Simulation summary

Calculations on Li₃NiNCl (Pmmm, no. 47) with DFT (r2SCAN) yield an atomic volume of 14.1 Å^3/atom.
With DFT (r2SCAN), we obtain for ZrOsSb (F-43m, no. 216) a density of 10.48 g/cm^3, a decomposition energy (negative if stable) of 72 meV/atom, a cohesive energy (E_coh) of 5.92 eV per atom and a N(EF) of 1.28 per eV per atom.